Calculated properties

Ca3Ag2In (Cmmm) by r²SCAN -> main component V_zz of the EFG tensor at Ag -1.28 ×10²¹ V/m², η of the EFG at Ag 0.61, main component V_zz of the EFG tensor at In 7.64 ×10²¹ V/m², η of the EFG at In 0.16, magnitude of C_Q(In) 143 MHz, highest zero-field quadrupole resonance frequency of the In nuclei 23.7 MHz
C16H10Cl2N2O4 (P2_1/c, #14) by r2SCAN+rVV10 -> 2p-projected electron count per C site in the occupied bands 2.4, band center ε_2p − E_VBM of occupied C states -5.92 eV, 1s-projected electron count per H site in the occupied bands 0.6, band center ε_1s − E_VBM of occupied H states -7.27 eV, 2p-projected electron count per O site in the occupied bands 4.6, band center ε_2p − E_VBM of occupied O states -3.73 eV
Sr2Bi2O5 (P21/m) by r²SCAN -> V/N 19 Å³ per atom
Mg6AlS8 (Fm-3m) by r²SCAN -> Bader partial charge averaged over Mg sites 1.71 e, Bader partial charge averaged over Al sites 2.36 e, Bader partial charge averaged over S sites -1.58 e